Computed values

With r2SCAN, we obtain for Mo3Si on Ge(001) an interfacial energy γ of 1.31 J m⁻².

With r2SCAN, we obtain for a TiRe contact on β-Ga2O3(100) an interfacial energy γ of -2.98 J m⁻².

Calculations on an YGa contact on ZnS(001) with r2SCAN yield an interfacial energy γ of -1.47 J m⁻².

Calculations on Ag on GaAs(001) with r2SCAN yield an interfacial energy γ of 0.99 J m⁻².

With r2SCAN, we obtain for a TaC contact on β-Ga2O3(001) an interfacial energy γ of 0.82 J m⁻².

With r2SCAN, we obtain for a Pt contact on AlAs(110) an interfacial energy γ of -1.78 J m⁻².

With r2SCAN, we obtain for a TiB2 contact on AlAs(001) an interfacial energy γ of 2.40 J m⁻².